Computed values

Crystal & Symmetry & Case & Method & Remark & Result & expt. \\
\hline
orthorhombic Ca$_2$CuO$_3$ & #71 & - & vdW-DF-cx & - & D(E) averaged from about 0.2 eV below to about 0.2 eV above E$_F$ 0.120 states/eV per atom & - \\
InOF(100) [Fddd] with a LiBr(110) [Fm-3m] overlayer & - & - & r²SCAN+rVV10 with HSE06 band edges & - & valence-band offset (LiBr minus InOF) 1.69 eV; conduction-band offset (LiBr minus InOF) 4.68 eV & - \\
β-NbH & - & - & r2SCAN & - & real dielectric function ε$_1$(633 nm) -0.44; Im(ε) at 633 nm 22 & - \\
tetragonal Cs$_3$ZnH$_5$ & #140 & Li interstitial (Li$_{\mathrm{i}}$) & r²SCAN with HSE06 band edges & further charges may be stable & ZPL position for hole capture by a center of charge 0 3.32 eV; structural relaxation energy after a defect of charge 0 captures a hole 1.88 eV; E$_{em}$ (radiative h⁺ capture, initial charge 0) 1.44 eV; luminescence band width at 300 K for capture of a hole by the defect with charge 0 0.78 eV & - \\
cubic Sc$_6$Zn$_{23}$Si & #225 & - & r2SCAN & - & 450 nm reflectance 53 %; 550 nm reflectance 55 %; 633 nm reflectance 60 %; 650 nm reflectance 59 % & - \\
tetragonal Ti$_3$Ni$_4$Bi$_4$ & #121 & - & r2SCAN & - & energy above the hull (EAH) 0.0 meV atom⁻¹; atomization energy per atom 4.11 eV/atom; volumetric mass density 9.36 g/cc; E$_{form}$ (SOC) -0.263 eV/atom & - \\
orthorhombic YGaO$_2$ & #59 & - & r2SCAN & - & magnetization M 0.00 μB per atom & - \\
triclinic C$_4$H$_{14}$N$_2$O$_{10}$Te$_2$V$_2$ & #2 & - & HSE06 & - & ε$_∞$ 3.33; refractive index (RI) 1.83; optical birefringence 0.209; normal-incidence reflectivity from ε$_∞$ 0.085; electronic contribution to the polarizability 34.3 Å³ per formula unit & - \\
orthorhombic CsMgGaF$_6$ & #74 & - & r2SCAN & - & energy separation between the two highest valence bands 0.00 eV & - \\
trigonal Ba$_3$InHf$_2$O$_9$ & #164 & - & HSE06 & - & theoretical VBM–CBM gap 0.00 eV & - \\
orthorhombic LaV$_2$O$_6$(IO$_3$) & #57 & Ni substituting for vanadium (Ni$_{\mathrm{V}}$), crystallographic site 4c, frac. coords. [0.47, 0.25, 0] & r²SCAN with HSE06 band edges & - & emission linewidth at 300 K for electron capture by the -1 charge state 0.53 eV & - \\
corundum-type In$_2$S$_3$ & - & - & r2SCAN & - & average static dielectric constant 18.8; average polar phonon energy 35 meV; ⟨ħω_ph⟩ 23 meV & In2S3 (β, I41/amd): static permittivity = 13.5 (300 K, n-type) \\
monoclinic Hf$_2$ZrSe$_6$ & #12 & free holes & HSE06+SOC & - & maximum PF/τ at 300 K with a Seebeck coefficient of at least 100 μV/K in magnitude 5.2 ×10¹⁰ W/(m K² s) & - \\
hexagonal CeNiGa & #189 & - & r2SCAN & - & mean Bader atomic volume of cerium 19.8 Å^3; mean Bader atomic volume of nickel 16.5 Å^3; mean Bader atomic volume of gallium 17.5 Å^3 & - \\
beta-KBiS$_2$ & - & - & r²SCAN+rVV10 and r²SCAN & - & electron Fröhlich coupling constant 1.56; binding energy of the electron polaron 43 meV; polaron effective mass m*$_p$ (electron) 0.39 m_e; hole Fröhlich parameter α$_h$ 4.08; binding energy E$_{pol}$ of a hole polaron 116 meV; average energy of the polar longitudinal-optic modes 27 meV & - \\
CaHf5Pd & C2/m & - & r2SCAN & - & E$_f$ -0.17 eV/atom & - \\